First-principles data

With HSE, we obtain for AlAgLi2F6 (R3, #146) a theoretical band gap of 5.38 eV.
With r²SCAN+rVV10, we obtain for zinc-blende gallium(III) antimonide (+2.4% biaxial strain in the (111) plane) (remark: doubtful: the gap is so narrow that the bands may be crossed or inverted) a theoretical band gap of 0.13 eV. When unstrained GaSb (F-43m) is measured, the band gap is 0.67 eV (298 K).
Calculations on Co2ScGe (Fm-3m, #225) with r²SCAN yield an interband contribution to ε2 at 3 eV of 14 and an interband contribution to ε2 at 5 eV of 15.
Calculations on SBr (Aea2, #41) (at 4 GPa) with PET-OMat-S+D3(BJ) (machine-learned potential) yield a lowest q = 0 optical phonon frequency ν_opt (minus sign if imaginary) of 37.89 cm-1.